Calculated properties

- defect chalcopyrite HgGa₂Se₄: r2SCAN NLO coefficient d_powder 45.3 pm/V, max. d_SHG (all polarizations parallel) 61.8 pm/V, nonlinear optical Miller delta δ_M 0.157 pm/V
- CuIn₃P₂Te₂ (space group P4̄m2): Boltzmann equation in r2SCAN+rVV10 relative coherence contribution to the lattice thermal conductivity at 300 K (BTE, r2SCAN) 0.46 %, κ_L anisotropy (max/min) at 300 K from the r²SCAN phonon BTE 1.58, minimum over directions of the lattice thermal conductivity κ_l at 300 K from r2SCAN Boltzmann transport 7.88 W/m-K, average phonon linewidth-to-frequency ratio at 300 K from the Boltzmann transport equation with r2SCAN 0.80 %, direction-averaged lattice thermal conductivity κ_L at 300 K from dispersion-corrected r2SCAN 10.93 W/m-K
- Ir₄As₄TeSe₃ (space group R3): HSE06 (remark: doubtful: it includes the strain energy of another functional's geometry) excess enthalpy over a mechanical mixture of P213 IrAsTe and P213 IrAsSe 22.40 meV atom⁻¹
- Sn-In-Ga-O glass (cation ratio Sn:In:Ga = 62:21:17): r2SCAN+rVV10 (remark: a learned potential made the glass) average BEC of Ga 3.05 e, average BEC of In 3.39 e, average BEC of O -2.08 e, average BEC of Sn 4.09 e
- Cs₂GeAs₂ (space group Ibam): r2SCAN lattice parameter a 7.677 Å, b 14.68 Å, c lattice constant 6.643 Å
- KMnF3 (space group I4/mcm): HSE06 calculated E_g (direct) 5.32 eV
- SrMg5P4 (space group P-3m1): r2SCAN ε_elec from r2SCAN 7.34
- C12H14Cl2Te (space group P-1): r2SCAN+rVV10 calculated band gap 3.13 eV
- La₂Hf₂O₅Se₂ (space group I4/mmm), (101) face, 12.0 Å film: HISS+SOC calculated min. direct gap 2.938 eV
- GeSb₂Te₄ (space group Pbam), (100) face, outermost layer Sb, subsurface Te and Te, from the bulk band edges: HSE06 surface EA 4.12 eV
- YbCuBi (space group P6₃/mmc): r2SCAN normalized first moment of the occupied Bi 6s projected density of states about E_F -11.86 eV, per-atom electron population of the occupied Bi(6p) states 3.8, normalized first moment of the occupied Bi 6p projected density of states about E_F -3.34 eV
- Y₃IrAgAuIn₃ (space group P6̄): r2SCAN density of states at the Fermi level 0.50 per eV per atom
- monoclinic MgV₂O₆(101̄) on tetragonal ZrO₂(001): r2SCAN+rVV10 W_sep 1.20 J/m², shortest film–substrate distance 1.97 Å, interface dipole -0.16 eV
- YSiF₇ (space group P2₁/c): r2SCAN b-axis hole mass m_h,b 9.5 m₀, hole effective mass at 12° from the c* axis 45 m₀
- Ti₂Ni₂AlBi (space group I4̄2d), Ti monovacancy (V_Ti), in the growth that favours it most: r2SCAN with HSE06 band edges (remark: further charges may be stable) E_f(q = 0, E_F = E_VBM) 3.46 eV, E_f(q = -1, E_F = E_VBM) 3.67 eV, E_f(q = -2, E_F = E_VBM) 4.18 eV, E_f(q = -3, E_F = E_VBM) 4.73 eV, E_f(q = -4, E_F = E_VBM) 5.45 eV
- YScPt₄In₂ (space group P6̄m2): r2SCAN principal component of the electric field gradient at the indium site 17.3 ×10²¹ V/m², electric field gradient asymmetry η at the indium nucleus 0.00, size of the In NMR quadrupolar coupling C_Q 323 MHz, maximum indium nuclear quadrupole resonance (NQR) frequency 53.8 MHz